chalcopyrite beryllium silicon nitride (space group I4̄2d, No. 122) / PET-OMat-S (machine-learned potential) / conventional cell volume: 135.9 Å³ / number of formula units Z: 4 / volume per atom: 8.495 Å³
ZrTeS₄ (space group P2/m, No. 10) / PET-OMAD-S+D3(BJ) (machine-learned potential) / cell volume V: 129.3 Å³ / number of formula units Z: 1
AlCl₂Br (space group C2/m, No. 12) / DFT-LDA (remark: doubtful: it relaxed to a cell whose proportions differ from the given one's by over 8%) / cell volume: 418.8 Å³ / number of atoms in the cell: 16
Sr₂Mo₂O₅ (space group C2/m, No. 12) / r2SCAN meta-GGA / volume of the conventional unit cell: 1945 Å³ / number of formula units Z: 16 / volume per atom: 13.51 Å³
YNbPt₂ (space group Amm2, No. 38) / DFT (PBEsol) / cell volume: 150.4 Å³ / number of atoms in the cell: 8 / volume per atom: 18.80 Å³
Li₂Mg₅Ge₂Te₈ (space group P3̄m1, No. 164) / r2SCAN+rVV10 / unit cell volume (17 atoms): 435.5 Å³
TaRhNiAu (space group I4̄m2, No. 119) / HSE06 hybrid DFT / unit cell volume: 115.9 Å³ / number of atoms in the cell: 8
LaMg11 (space group I41/amd) / r2SCAN meta-GGA / cell volume V: 1175 Å³ / number of formula units Z: 4 / volume per atom: 24.48 Å³
Zr4PbGe (space group Imma) / r2SCAN meta-GGA / unit-cell volume: 527.6 Å³ / number of atoms in the cell: 24 / volume per atom: 21.98 Å³
RbCeCuSe₃ (space group Cmcm, No. 63) / r2SCAN+rVV10 / volume of the unit cell (24 atoms): 661.0 Å³
Mg2Sc2MoWO8 (space group C2/m) / r2SCAN+D3(BJ)-ATM (remark: not the ground state) / cell volume: 323.9 Å³ / number of formula units Z: 2 / volume per atom: 11.57 Å³
VMoN₂ (space group Amm2, No. 38) / r2SCAN+D3(BJ)+SOC / unit cell volume (Z = 4): 147.2 Å³ / volume per atom: 9.202 Å³